DFT results

## CsHg2Br5 (P21/m)
r2SCAN + SOC results
r2SCAN E<sub>g</sub> w/ SOC: 2.17 eV

## PtPdLa2O6 (C2/m, #12)
r2SCAN + SOC results
r2SCAN E<sub>g</sub> w/ SOC: 1.00 eV